First-principles data

Calculations on Hf$_3$TiV$_8$ (R3m) with PBE yield a magnetic moment of 0.06 μB per formula unit.